Simulation summary

r²SCAN gives LaCdTl (P6_3/mmc, no. 194) a magnetic moment per atom of 0.10 μ_B/atom.
r2SCAN+U predicts that SrLaVO4 (I4mm, no. 107) has a K0 of 153 GPa.
r2SCAN+rVV10 with HSE06 band edges gives arsenic substituting for germanium in MgGeTe2 (R-3m, no. 166) (optimal growth conditions for forming the defect) a formation energy at the VBM for charge state +1 of 0.38 eV and a formation energy at the VBM for charge state -1 of 1.25 eV.
MACE-MPA-0 (machine-learned potential) predicts that Ta8Ru3Cu5 (P4mm) has an elastic stiffness c44 of 81.32 GPa, a Poisson's ratio νH in the Hill approximation of 0.360, an isotropic aggregate VP of 4.488 km s⁻¹, an isotropic aggregate VS of 2.099 km s⁻¹ and a Debye temperature ΘD from the average sound velocity of 282.8 K.
r²SCAN predicts that Mg2NiIn3 (Cmcm) has an average volume per atom of 21.5 A^3/atom.
r2SCAN+rVV10 predicts that Rb4NpPu3Te8 (R-3m) has a heat of formation of -1.45 eV/atom.
r2SCAN+rVV10 gives bcc Na (110) deposited on rhombohedral Ni3S2 (01-12), lattice match 3 a work of separation of 1.65 J/m2, a shortest nearest-neighbour distance across the interface of 2.69 angstrom and a work function difference (Na minus Ni3S2) of -2.30 eV.
r²SCAN predicts that ordered TiGe1.5Si0.5 (C222_1, no. 20) has a Drude plasma energy ħΩ_p of 4.86 eV, a Fermi velocity vF (rms) of 6.36 ×10⁵ m/s, a ρ0λ product of 14.4 ×10⁻¹⁶ Ω m², a minimum plasma frequency of 4.70 eV, a maximum plasma frequency of 5.15 eV and a ρλ product along the best axis of 12.1 ×10⁻¹⁶ Ω m².
r2SCAN+rVV10 predicts that AgBiP2Se6 (R-3, no. 148) has a shear elastic modulus of 12.9 GPa, an E-modulus of 33.3 GPa, a Poisson's ratio ν of 0.29, a density of 5.52 g/cm3, a bulk modulus (K) of 23.0 GPa and an AU of 2.0.
r2SCAN+rVV10 predicts that ordered MgTe0.8S0.2 (I-4m2, no. 119) has a K0 of 42 GPa.
r2SCAN+rVV10 predicts that hexagonal Ta4AlC3 (0001) deposited on cubic Mg2Ge (111) has a shortest nearest-neighbour distance across the interface of 2.74 angstrom and a potential step due to the interface dipole of 2.29 eV.
r²SCAN predicts that Rb3Y2(BO3)3 (Pna2_1, no. 33) has an a-axis electron effective mass of 0.50 m_0, an electron effective mass me* along the c direction of 0.53 m_0 and an electron mass parallel to the b-axis of 0.54 m_0.
r²SCAN gives Pd4Ag (Immm) a ħω_p (intraband, unscreened) of 5.23 eV, a lowest bare plasma energy over all polarisations of 4.60 eV, a lowest plasmon energy of 7.34 eV, a −ε′/ε″ (633 nm) of 0.70, a solar absorptance of an opaque sample of 29 % and a light transmittance τv of a 10 nm layer of 25 %.
r²SCAN predicts that YB2 deposited on Si (001) has an interfacial energy per unit area (γ_int) of 0.98 J/m2.
r2SCAN+rVV10 predicts that Ca5SnTe6 (C2/m, no. 12) (T = 300 K) has a median mean free path of heat-carrying phonons of 55 nm, a median heat-carrier speed of 1.9 km s⁻¹ and a median phonon lifetime (heat-carrying modes) of 25 ps.
r²SCAN gives K3ReO4 (I-42m, no. 121) an in-plane (ab) electron effective mass of 2.9 m_0.
GGA-PBEsol gives potassium metagallate (KGaO2) (P6_3/mmc, no. 194) (cell parameters taken from KScO2) a minimum optical phonon frequency ω_min at the Γ point (imaginary modes negative) of 57.84 cm^-1, a ⟨ε∞⟩ of 3.972, a static refractive index n(0) averaged over directions of 1.993 and a ne − no of -0.183.
r²SCAN gives amorphous (SnO2)0.667(Ga2O3)0.193(In2O3)0.14 (remark: a learned potential made the glass) a zero-frequency dielectric constant of 13.818.
r²SCAN gives Cu15ZnAl4 (P4/mmm, no. 123) a position of the reflectivity dip of 530 nm and a reflectivity at the bottom of the spectral dip of 38 %.
r2SCAN + SOC predicts that holes in the valence band of C16H22CdN4O8 (P-1, no. 2) has a maximum S²σ/τ at room temperature of 6.2 ×10¹⁰ W/(m K² s), a maximum S²σ/τ at 600 K of 7.5 ×10¹⁰ W/(m K² s) and a maximum S²σ/τ at 900 K of 8.2 ×10¹⁰ W/(m K² s).
r²SCAN gives largely disordered BePd on amorphous ZrO2 with 4.5 O/nm² between them (remark: a learned potential made the glass) a Φm of the separated electrode of 4.847 eV.
r2SCAN with HSE06 band edges gives WGe2 on InGaP2(001) (remark: this method failed a lab check: a barrier's change between two contacts on one III–V crystal; this method failed a lab check: a barrier's change between two nitrides or other such compounds on Si or Ge) an n-SBH of 0.85 eV and a p-SBH of 0.88 eV.
HSE predicts that hydrogen in an interstitial position next to nitrogen substituting for oxygen in IGZO (InGaZnO4) (P2/m, no. 10) (chemically ordered alloy) has a binding energy Eb (positive means attraction) for Fermi level in the middle of the gap of 0.80 eV, a binding energy Eb (positive means attraction) for Fermi level at the conduction band minimum of 1.43 eV and a binding energy Eb (positive means attraction) for neutral defects of 2.29 eV.
r2SCAN+rVV10 gives Rb2TlSb2 (C2/m, no. 12) a DOS at the Fermi level of 0.46 per eV per atom.
r2SCAN+rVV10 predicts that ordered SrSe0.5S0.5(1 0 0) surface (P4/mmm, no. 123) (half a layer of SrS termination above SrSe) has an isotropic part of the surface stress tensor (positive for tension) of 0.4 N/m.
r2SCAN+U predicts that MnGaAlO4 (Cmcm, no. 63) (T = 300 K) has a frequency below which phonons contribute 50% of κL of 87 cm^-1 and a frequency below which phonons contribute 90% of κL of 203 cm^-1.
r²SCAN gives Hf2RuGa2 (P4/mbm, no. 127) an average Bader volume per Hf atom of 14.3 Å3, an average Bader volume per Ru atom of 21.9 Å3 and an average Bader volume per Ga atom of 17.2 Å3.
GGA-PBEsol gives Ti3Fe8Al (P3m1) a magnetic moment per atom of 0.52 μ_B/atom.
r2SCAN+U+rVV10 gives Tl2CaMnCl6 (R-3, no. 148) a spacing between the uppermost valence band and the next one of like spin of 0.00 eV.
r²SCAN gives V10Si6B (P-31m, no. 162) an ε″ (interband, 3 eV) of 13 and an ε″ (interband, 5 eV) of 8.7.
r2SCAN with HSE06 band edges predicts that a native bismuth interstitial in alpha-bismuth oxide (optimal growth conditions for forming the defect) has a formation energy at the VBM for charge state +3 of -1.60 eV, a formation energy at the VBM for charge state +1 of 2.29 eV, a formation energy at the VBM for charge state 0 of 4.78 eV and a formation energy at the VBM for charge state -1 of 6.93 eV.
LDA (VWN) predicts that TiMnCo4 (F-43m, no. 216) has an electronic density of states near the Fermi level (within about 0.2 eV) of 1.242 states/eV per atom, a spin polarization ratio near the Fermi energy of -34.88 % and a highest spin moment of any atom of 3.249 μ_B.